Calculations on an In atom occupying a Zn lattice site in Mg2IrZn2 (C2/c) (1 out of 12) with MS-B86bl (remark: doubtful: it includes the strain energy of another functional's geometry) yield a substitutional energy of 0.26 eV. With DFT (PBEsol), we obtain for N substituting for O (next to 1 Ga and 3 Sn) in CuSn2GaO4 (C2/m) (1 in 16) a substitutional energy of 3.30 eV. Calculations on a Zr atom occupying a Nb lattice site (14-fold site) in Nb3N (Pnma) (1 out of 24) with N12 (remark: doubtful: it includes the strain energy of another functional's geometry) yield a substitutional energy of -0.28 eV. With DFT (PBEsol), we obtain for a Pt atom occupying an Au lattice site in HfAu2Al (Fm-3m) (1 out of 16) (remark: doubtful) a substitutional energy of -1.14 eV. With DFT (r2SCAN), we obtain for Cu substituting for Si (site 5 of 5) in SiC (P3m1) (1 in 35) a substitutional energy of 5.24 eV. Calculations on a Se atom occupying a S lattice site in Sc3Te2S2 (P-1) (1 out of 10) with optB88-vdW (remark: doubtful: it includes the strain energy of another functional's geometry) yield a substitutional energy of 0.74 eV. With PET-OMat-S (machine-learned potential), we obtain for Ni substituting for Rh in Mg2NbRh4In (P4/mmm) (1 in 16) a substitutional energy of 0.94 eV. Calculations on a Tl atom occupying an In lattice site in AgZnInSe3 (Cm) (1 out of 6) with hybrid DFT (HSE06) yield a substitutional energy of 1.11 eV. Calculations on a Pb atom occupying a Ga lattice site in ordered GaAs0.75Sb0.25 (I-42m) (1 out of 20) with WC (remark: doubtful: it includes the strain energy of another functional's geometry) yield a substitutional energy of 1.49 eV. With SevenNet-l3i5 (machine-learned potential), we obtain for a Ni atom occupying a Co lattice site in LaCo (R-3m) (1 out of 14) a substitutional energy of -0.08 eV. Calculations on a Br atom occupying a S lattice site (next to 1 Cu and 3 Sc) in YSc4CuS8 (R3m) (1 out of 16) with DFT (LDA) (remark: doubtful: it includes the strain energy of another functional's geometry) yield a substitutional energy of 0.09 eV. Calculations on a Mo atom occupying an Ag lattice site in chalcopyrite AgAlTe2 (1 out of 8) with TM (remark: doubtful: it includes the strain energy of another functional's geometry) yield a substitutional energy of 3.28 eV. With mBEEF, we obtain for a La atom occupying a Sr lattice site in SrYGa4 (I-4m2) (1 out of 5) (remark: doubtful: it includes the strain energy of another functional's geometry) a substitutional energy of -0.92 eV. With SevenNet-0 (machine-learned potential), we obtain for a Ni atom occupying a Ga lattice site in Ga2Se2Te (I4_1md) (1 out of 16) a substitutional energy of 1.30 eV. Calculations on a S atom occupying an As lattice site (site 2 of 2) in ordered Ta0.25Nb0.75As0.5P0.5 (C2) (1 out of 8) with DFT (PBEsol) yield a substitutional energy of -0.91 eV. With DFT (PBEsol), we obtain for a B atom occupying a C lattice site in Sc8C3Se3O (R-3m) (1 out of 6) a substitutional energy of 1.14 eV.